Calculations on Bi4GeTe7 (No. 164) with B3LYP (remark: it relaxed far from the starting structure) yield a unit-cell volume of 615.6 Å³, a number of atoms in the cell of 12 and a volume per atom of 51.30 Å³.
With PET-OMat-S (machine-learned potential), we obtain for HfZrSbAs (No. 187) a unit-cell volume of 178.2 Å³ and a number of atoms in the cell of 8.
With PET-OMat-S (machine-learned potential), we obtain for Nb2FePtSn2 (No. 122) a cell volume V (24 atoms) of 461.6 Å³.
With r2SCAN+U, we obtain for Mg3CdV4F16 (No. 71) a volume of the unit cell of 586.1 Å³ and a number of formula units Z of 2.
With optB88-vdW, we obtain for PdCd (Pm-3m) a cell volume V of 35.45 Å³, a number of formula units Z of 1 and a volume per atom of 17.73 Å³.
With PET-OMat-S (machine-learned potential), we obtain for PtPd3Ni4 (No. 139) a conventional cell volume (Z = 2) of 211.3 Å³.
Calculations on Mn6Fe4CoGe (No. 38) with PET-OMat-S (machine-learned potential) yield a unit cell volume (24 atoms) of 279.3 Å³.
Calculations on Li2PdAl (No. 216) with rev-vdW-DF2 yield a volume of the unit cell (16 atoms) of 225.4 Å³ and a volume per atom of 14.09 Å³.
With HISS, we obtain for Co2Ni2InSnSb2 (No. 25) a unit cell volume of 131.4 Å³, a number of atoms in the cell of 8 and a volume per atom of 16.43 Å³.
With DFT (r2SCAN), we obtain for La2Cu2Ag (No. 127) a volume of the unit cell (Z = 2) of 233.3 Å³.
Calculations on Rb2SiF6 (Fm-3m) with r2SCAN+rVV10 yield a cell volume of 571.3 Å³ and a number of formula units Z of 4.
With revPBE, we obtain for CdRh2O4 (No. 227) a unit-cell volume (Z = 8) of 719.2 Å³.
Calculations on Au2SnBi2 (No. 11) with DFT (r2SCAN) yield a unit-cell volume (Z = 2) of 271.3 Å³.
Calculations on Cd2MgSSe2 (No. 156) with r2SCAN+rVV10 yield a unit cell volume (6 atoms) of 158.4 Å³.
With DFT (PBEsol), we obtain for Na2TlBiI3Br3 (No. 1) a unit cell volume (10 atoms) of 370.5 Å³ and a volume per atom of 37.05 Å³.
Calculations on TlBiSe2 (thallium bismuth selenide) (No. 12) with DFT (PBEsol) yield a unit-cell volume of 230.2 Å³ and a number of formula units Z of 2.
With DFT (r2SCAN), we obtain for Nb3W2 (No. 166) a cell volume V (hexagonal axes, 15 atoms) of 255.8 Å³.
With rVV10, we obtain for NbReS3Se (No. 156) a unit cell volume of 117.8 Å³ and a number of atoms in the cell of 6.
Calculations on In3Ga2AlAsN5 (No. 156) with PET-OMAD-S+D3(BJ) (machine-learned potential) yield a unit cell volume of 351.5 Å³ and a number of atoms in the cell of 24.
Calculations on ScCo2Ga3 (No. 63) with DFT (PBEsol) yield a volume of the unit cell (Z = 4) of 343.6 Å³.
Calculations on Rb3Ba2USe6 (No. 12) with r2SCAN+rVV10 yield a cell volume V of 843.1 Å³ and a number of atoms in the cell of 24.
Calculations on La2Al2Si (No. 63) with DFT (r2SCAN) yield a conventional cell volume of 515.8 Å³, a number of formula units Z of 4 and a volume per atom of 25.79 Å³.
With AM05, we obtain for InGaAl2P2Sb2 (No. 6) a unit cell volume (8 atoms) of 205.9 Å³ and a volume per atom of 25.74 Å³.
With DFT (PBEsol), we obtain for moganite (silicon dioxide) a volume of the unit cell (Z = 12) of 469.1 Å³.
Calculations on Ga2AsSb (No. 26) with SevenNet-0+D3(BJ) (machine-learned potential) yield a unit cell volume of 204.7 Å³ and a number of formula units Z of 2.
Calculations on Sr4Ta3NbO14 (No. 38) with DFT (PBEsol) yield a volume of the conventional unit cell of 612.3 Å³ and a number of formula units Z of 2.
With PET-MAD-S 1.6 (machine-learned potential), we obtain for Zr3NbC4 (No. 166) a unit cell volume (hexagonal axes) of 302.1 Å³ and a number of formula units Z of 3.
Calculations on Nb2WVO8 (No. 35) with DFT (PBEsol) (remark: not the ground state) yield a cell volume V (24 atoms) of 265.2 Å³ and a volume per atom of 11.05 Å³.
Calculations on Ca2LiGe3Al4 (No. 115) with DFT (r2SCAN) yield a volume of the unit cell (10 atoms) of 199.4 Å³ and a volume per atom of 19.94 Å³.
Calculations on CsInTi2O6 (P-1) with r2SCAN+rVV10 yield a unit cell volume of 303.2 Å³ and a number of atoms in the cell of 20.
With hybrid DFT (HSE06), we obtain for HgZn2Te3 (Imm2) a volume of the conventional unit cell (12 atoms) of 370.9 Å³.
With hybrid DFT (HSE06), we obtain for LaYI4Br2 (No. 5) a conventional cell volume (16 atoms) of 815.4 Å³.